DFT results

formula, case, functional, binding energy (positive if they attract) (N_O(+4) + Y_Hf(-1) → N_O–Y_Hf(+3)) [eV], binding energy (positive if they attract) (N_O(-1) + Y_Hf(-1) → N_O–Y_Hf(-2)) [eV]
monoclinic HfO₂, Y–N complex (Y_Hf–N_O), PBE0, 1.23, -0.42